Calculated properties

* SrCu(SO3)2 in C2/c: r2SCAN theoretical density 3.83 g/cm^3, energy relative to competing phases 191 meV atom⁻¹, cohesive energy E_c 4.52 eV per atom
* Nb8Pd in Fmmm: r2SCAN V/N 17.6 Å³ per atom
* Ir2Ga in C2/m: r2SCAN (remark: metallic, and in good metals electrons carry most of the heat) B/G ratio 2.32, longitudinal wave velocity 4.99 km s⁻¹, sound velocity v_T (shear mode) 2.61 km s⁻¹, mean acoustic wave velocity 2.92 km s⁻¹, Debye temperature θ_D 359 K, theoretical minimum κ_L 0.97 W m⁻¹ K⁻¹
* ZrTi2Pt4Sb4 in I-42m: r2SCAN elastic stiffness C11 184 GPa, elastic stiffness C12 106 GPa, elastic stiffness C13 103 GPa, elastic stiffness C33 174 GPa, elastic stiffness C44 58.0 GPa, elastic stiffness C66 66.8 GPa
* CaSe2O5 in C2/c: HSE06 calculated band gap E_g 4.93 eV
* Sc2VTe4 in Cm: r²SCAN+rVV10 principal EFG component V_zz at the V site -0.70 ×10²¹ V/m², electric field gradient asymmetry η at the vanadium nucleus 0.52, V NQCC (absolute value) 0.882 MHz, highest NQR transition frequency for V 0.184 MHz
* scandium monogermanide(010) slab in Cmcm: r²SCAN+rVV10 surface energy σ 1.26 J/m^2
* Sc5Mg4Au in P4/mmm: r2SCAN total spin magnetic moment with spin-orbit coupling 0.36 μB per formula unit